GaRhLa3 [C2/m] by r²SCAN → volume of the unit cell 579.8 Å³, number of atoms in the cell 20
half-Heusler BiIrHf by r2SCAN+rVV10 → unit cell volume (Z = 4) 261.5 Å³